Calculated properties

rutile PbO2 / SCAN / volume of the conventional unit cell (6 atoms) 84.78 Å³ / volume per atom 14.13 Å³
HfVSi2 [#47] / DFT-PBE / volume of the conventional unit cell (Z = 1) 61.37 Å³
MgRh4Al3 [#123] / DFT-r2SCAN / volume of the conventional unit cell 107.7 Å³ / number of formula units Z 1
ZrIrGe [Pnma] / DFT-r2SCAN / volume of the conventional unit cell (12 atoms) 201.2 Å³
Ga2AlSbAs2 [P3m1] / PET-MAD-S 1.6 (machine-learned potential) / volume of the conventional unit cell 150.0 Å³ / number of atoms in the cell 6
1T-TiTe2 [#164] / vdW-DF-cx / volume of the conventional unit cell (Z = 1) 77.22 Å³ / volume per atom 25.74 Å³
MgCdCu3Si [#186] / MACE-MPA-0 (machine-learned potential) / volume of the conventional unit cell (12 atoms) 176.4 Å³
Co3Ga [#221] / SevenNet-l3i5 (machine-learned potential) / volume of the conventional unit cell (4 atoms) 46.42 Å³
MoHf2Se3Te3 [#156] / rev-vdW-DF2 / volume of the conventional unit cell 230.0 Å³ / number of formula units Z 1
Al2SeS [#187] / PBE+D4 / volume of the conventional unit cell 183.2 Å³ / number of formula units Z 2
AlCrO2Cl2 [#25] / HSE06+D3 / volume of the conventional unit cell (6 atoms) 94.15 Å³
MgZnTe2 [Pna21] / r2SCAN+D3(BJ)-ATM / volume of the conventional unit cell (16 atoms) 491.6 Å³
BaMnF4 [#36] / DFT-PBE / volume of the conventional unit cell (24 atoms) 396.5 Å³
CoZnAsBr [#160] / DFT-PBEsol / volume of the conventional unit cell (hexagonal axes, 12 atoms) 234.2 Å³
Ba2(O2)F2 [#64] / DFT-HSE06 / volume of the conventional unit cell (Z = 4) 431.5 Å³
Sc4P3S [#221] / DFT-r2SCAN / volume of the conventional unit cell (8 atoms) 147.8 Å³
LaAlH6 [#166] / TM / volume of the conventional unit cell (hexagonal axes) 219.0 Å³ / number of formula units Z 3
RbK2VF6 [#14] / r2SCAN+U / volume of the conventional unit cell 347.4 Å³ / number of atoms in the cell 20
TaI3Br [#2] / r2SCAN+rVV10 / volume of the conventional unit cell (10 atoms) 347.8 Å³ / volume per atom 34.78 Å³
Pd2Bi [#36] / DFT-PBEsol / volume of the conventional unit cell (Z = 8) 443.7 Å³
CdZnSeTe [#160] / DFT-PBEsol / volume of the conventional unit cell (hexagonal axes, 12 atoms) 336.7 Å³ / volume per atom 28.05 Å³
GeTe2 [Fdd2] / DFT-r2SCAN / volume of the conventional unit cell (Z = 24) 2753 Å³ / volume per atom 38.23 Å³
Zr6AuSn [#200] / DFT (LDA) / volume of the conventional unit cell 162.7 Å³ / number of formula units Z 1 / volume per atom 20.34 Å³
SrNiSi [#198] / SevenNet-0 (machine-learned potential) / volume of the conventional unit cell 254.4 Å³ / number of formula units Z 4